{"formula": "LiSnI₃", "sg": "No. 36", "xc": "HSE06 hybrid DFT", "total magnetic moment per atom [μ_B/atom]": 0.00}
{"formula": "Y₂MgGa₃", "sg": "No. 69", "xc": "r2SCAN meta-GGA", "formation enthalpy [eV/atom]": -0.59}
{"formula": "Ag2HgSiTeS3", "sg": "Cm", "xc": "HSE06 hybrid DFT", "theoretical direct band gap [eV]": 1.31}
{"formula": "C₁₁H₁₁NO₃S", "sg": "No. 2", "xc": "r2SCAN+rVV10 shifted to the HSE06 gap", "refractive index extrapolated to infinite wavelength": 1.80, "high-frequency dielectric constant ε∞": 3.25, "real refractive index (589 nm)": 1.85, "zero-frequency electronic birefringence Δn(0)": 0.395, "Δn at 589 nm": 0.450, "Abbe no.": 23}
{"formula": "La₂AmO₅", "sg": "No. 15", "xc": "r2SCAN meta-GGA", "me* [m_e]": 12.00}
{"formula": "Mg₆NiPt₅", "sg": "No. 65", "xc": "r2SCAN meta-GGA", "worst-axis resistivity scaling figure of merit ρ0 × λ [×10⁻¹⁶ Ω m²]": 15.0}
{"formula": "Li₃MoCl₆", "sg": "No. 163", "xc": "r2SCAN + SOC", "magnetocrystalline anisotropy constant [MJ/m³]": -0.088, "magnetocrystalline energy [meV per magnetic atom]": -0.11, "total spin magnetisation (μ₀M_spin) [T]": 0.17}
{"formula": "Mg₅Au₂Bi₂", "sg": "No. 64", "xc": "r2SCAN meta-GGA", "plasma frequency [eV]": 3.46, "Fermi velocity vF (rms) [×10⁵ m/s]": 5.66, "interconnect figure of merit ρλ [×10⁻¹⁶ Ω m²]": 25.4, "minimum unscreened plasma frequency [eV]": 3.26, "maximum Drude plasma frequency [eV]": 3.76, "ρλ along the most favorable axis [×10⁻¹⁶ Ω m²]": 23.1}
{"formula": "C₃₄H₂₆F₂N₁₀O₄Pd", "sg": "No. 2", "xc": "r2SCAN+rVV10 shifted to the HSE06 gap", "refractive index extrapolated to infinite wavelength": 2.07, "high-frequency dielectric constant ε∞": 4.28, "real refractive index (589 nm)": 2.77, "zero-frequency electronic birefringence Δn(0)": 0.876, "Δn at 589 nm": 2.289, "direct absorption onset at α = 1 μm⁻¹ [eV]": 2.16}
{"formula": "Pr₃TaO₇", "sg": "No. 63", "xc": "r2SCAN meta-GGA", "modulus of rigidity [GPa]": 78.9, "Young's modulus [GPa]": 199, "Poisson's ratio ν": 0.26, "density ρ [g/cm³]": 7.36, "bulk modulus [GPa]": 132, "universal anisotropy index A^U": 0.33}
{"formula": "Sr₂Pt₄CuGe₃", "sg": "No. 115", "xc": "r2SCAN meta-GGA", "DOS at EF [per eV per atom]": 0.48}
{"formula": "Tl2TbYS4", "sg": "P2/m", "xc": "r2SCAN+rVV10 shifted to the HSE06 gap", "refractive index extrapolated to infinite wavelength": 2.57, "high-frequency dielectric constant ε∞": 6.61, "real refractive index (589 nm)": 2.75, "zero-frequency electronic birefringence Δn(0)": 0.078, "Δn at 589 nm": 0.098, "direct absorption onset at α = 1 μm⁻¹ [eV]": 3.27}
{"formula": "La₆IrO₁₂", "sg": "No. 148", "case": "temp. 600 K", "xc": "r2SCAN meta-GGA", "median phonon mean free path for heat conduction [nm]": 18, "median group velocity of heat-carrying phonons [km/s]": 2.6, "median heat-carrier lifetime [ps]": 7.3}
{"formula": "C₈H₉F₈N₄NiP", "sg": "No. 15", "xc": "r2SCAN+rVV10", "elastic modulus c46 [GPa]": 1.3}
{"formula": "YF3", "sg": "Pnma", "case": "C migration by the interstitial mechanism, orthorhombic, charge +4", "xc": "r2SCAN meta-GGA", "migration barrier along [0 1 0] [eV]": 1.97, "upper bound on the 3D migration barrier [eV]": 2.41}
{"formula": "C₁₅H₁₂N₄O₄S", "sg": "No. 2", "xc": "r2SCAN+rVV10", "formation enthalpy [eV/atom]": -0.13}
{"formula": "Ba₂MgPd₄Ge₃", "sg": "No. 115", "xc": "r2SCAN meta-GGA", "hyperbolic spectral bandwidth Δ(ħω) [eV]": 0.00, "avg. Im ε_inter for λ from 800 to 2500 nm": 32}
{"formula": "CsKCd₂Cl₆", "sg": "No. 63", "xc": "r2SCAN+rVV10", "Cs 5p orbital occupancy per atom": 6.0, "occupied Cs 5p band center relative to the valence band maximum [eV]": -5.89, "K 3p orbital occupancy per atom": 6.0, "occupied K 3p band center relative to the valence band maximum [eV]": -11.42, "Cd 4d orbital occupancy per atom": 10, "occupied Cd 4d band center relative to the valence band maximum [eV]": -6.72}
{"formula": "Bi₅Ga₃Cl₁₂(0001) surface", "sg": "No. 167", "case": "Bi termination above 3 Cl, from the bulk band edges", "xc": "HSE06 hybrid DFT", "surface IP [eV]": 6.79}
{"formula": "Ta₂Nb₅N₇", "sg": "No. 187", "xc": "DFT (PBEsol)", "bulk elastic modulus [GPa]": 344}
{"formula": "NaAlSnSe₄", "sg": "No. 82", "xc": "PET-OMat-S (machine-learned potential)", "mean atomic volume [A^3/atom]": 31.0}
{"formula": "Cr₂FeAl", "sg": "No. 216", "case": "neutral Cr vacancy defect (VCr) (next to 4 Cr and 4 Fe), 32 atoms/cell", "xc": "DFT (PBEsol)", "remark": "doubtful", "avg. 1NN radial relaxation around the defect (+ outward, − inward) [Å]": -0.019, "largest displacement of a host atom [Å]": 0.066}
{"formula": "BiSeI (bismuth selenoiodide)", "sg": "No. 11", "case": "2D sheet, 3-layer slab", "xc": "rVV10", "cleavage energy [J/m2]": 0.31}
{"formula": "Rb2In2B2P4O16(OH)2", "sg": "P-1", "xc": "r2SCAN meta-GGA", "elastic modulus c11 [GPa]": 114, "elastic modulus c12 [GPa]": 36.7, "elastic modulus c13 [GPa]": 47.5, "elastic modulus c22 [GPa]": 78.9, "elastic modulus c23 [GPa]": 59.3, "elastic modulus c33 [GPa]": 116}